Simulation summary

formula & symmetry & case & functional & result \\
\hline
BaPtZn2 & Cmcm & - & r2SCAN & E$_{hull}$ 0.0 meV atom⁻¹; cohesive energy per atom 3.27 eV atom⁻¹; DOS(E$_F$) 0.44 per eV per atom; bare linear specific-heat coefficient γ$_b$ 4.12 mJ/(mol K²); volumetric mass density 8.22 g/cm³; ΔE$_f$ with SOC -0.583 eV atom⁻¹ \\
LaYRhGa & Amm2 & - & r2SCAN & E$_{hull}$ 51 meV atom⁻¹; cohesive energy per atom 4.82 eV atom⁻¹; DOS(E$_F$) 0.77 per eV per atom; bare linear specific-heat coefficient γ$_b$ 7.20 mJ/(mol K²); volumetric mass density 6.85 g/cm³ \\
NbAu$_4$ & I4/m & (101)-oriented surface, 10.5 Å thick & PBEsol+DMFT & γ$_{el}$ 9.295 mJ/(mol K²) \\
La$_2$Rh$_2$In & P4/mbm & - & r2SCAN & C$_v$(50 K) 80.0 J/(mol K); C$_v$(100 K) 110.0 J/(mol K); C$_v$(200 K) 121.0 J/(mol K); C$_v$(298 K) 123.0 J/(mol K); C$_v$(600 K) 124.5 J/(mol K); C$_v$(1000 K) 124.5 J/(mol K) \\